Compound; Space group; measured; Method; Result
lithium tantalum niobium oxide Li₈TaNb₇O₂₄; R3; -; r²SCAN; "highest mode slope 3.0 cm-1/GPa; highest mode Gruneisen parameter 0.40; least Gruneisen parameter of modes from 50 cm-1 -0.6; bulk modulus 118 GPa"
titanium vanadium oxide TiVO₄; C2/m; -; r2SCAN+U; "highest mode slope 3.9 cm-1/GPa; highest mode Gruneisen parameter 0.78; least Gruneisen parameter of modes from 50 cm-1 -1.6; bulk modulus 177 GPa"
calcium platinum phosphide CaPt₃P; P4/nmm; -; r²SCAN; "highest mode slope 4.8 cm-1/GPa; highest mode Gruneisen parameter 1.57; least Gruneisen parameter of modes from 50 cm-1 -1.6; bulk modulus 151 GPa"
Fe3O4; Cmcm; Fe3O4 (magnetite, Fd-3m): bulk modulus = 181 GPa (high-pressure structure study); r2SCAN+U; "highest mode slope 3.3 cm-1/GPa; highest mode Gruneisen parameter 1.06; least Gruneisen parameter of modes from 50 cm-1 0.88; bulk modulus 196 GPa"
tantalum vanadium oxide Ta₉VO₂₅; I-4; -; r²SCAN; "highest mode slope 7.6 cm-1/GPa; highest mode Gruneisen parameter 1.36; bulk modulus 185 GPa"
MnO(SeO₄); C2/c; -; r2SCAN+U; "highest mode slope 5.7 cm-1/GPa; highest mode Gruneisen parameter 0.49; least Gruneisen parameter of modes from 50 cm-1 0.1; bulk modulus 78 GPa"
1T-ZrTe2; P-3m1; -; r2SCAN+rVV10; "highest mode slope 6.6 cm-1/GPa; highest mode Gruneisen parameter 0.75; least Gruneisen parameter of modes from 50 cm-1 0.4; bulk modulus 25 GPa"
SrLaAuSe2S; Cmcm; -; r2SCAN+rVV10; "highest mode slope 6.2 cm-1/GPa; highest mode Gruneisen parameter 1.38; least Gruneisen parameter of modes from 50 cm-1 0.7; bulk modulus 55 GPa"
yttrium fluoride; P-3c1; -; r²SCAN; "highest mode slope 5.0 cm-1/GPa; highest mode Gruneisen parameter 1.41; least Gruneisen parameter of modes from 50 cm-1 -2.9; bulk modulus 137 GPa"
barium cobalt oxide Ba₂CoO₄; Pnma; -; r2SCAN+U; "highest mode slope 7.7 cm-1/GPa; highest mode Gruneisen parameter 0.69; least Gruneisen parameter of modes from 50 cm-1 -0.07; bulk modulus 65 GPa"
monosodium phosphoramidate; P6₃; -; r²SCAN; "highest mode slope -4.8 cm-1/GPa; highest mode Gruneisen parameter -0.06; least Gruneisen parameter of modes from 50 cm-1 -0.13; bulk modulus 41 GPa"
trirutile Ta₂VO₆; -; -; r2SCAN+U; "highest mode slope 3.8 cm-1/GPa; highest mode Gruneisen parameter 0.91; least Gruneisen parameter of modes from 50 cm-1 -5.5; bulk modulus 206 GPa"
2H-aluminum phosphide; -; AlP (F-43m): bulk modulus = 95 GPa; r²SCAN; "highest mode slope 5.9 cm-1/GPa; highest mode Gruneisen parameter 1.21; least Gruneisen parameter of modes from 50 cm-1 -1.3; bulk modulus 90 GPa"
nickel iron selenide Ni₂FeSe₄; C2/m; -; r²SCAN; "highest mode slope 4.2 cm-1/GPa; highest mode Gruneisen parameter 1.24; least Gruneisen parameter of modes from 50 cm-1 -0.1; bulk modulus 67 GPa"
langasite-type La₃Ga₅SnO₁₄; -; -; r²SCAN; "highest mode slope 4.6 cm-1/GPa; highest mode Gruneisen parameter 0.82; least Gruneisen parameter of modes from 50 cm-1 -1.15; bulk modulus 137 GPa"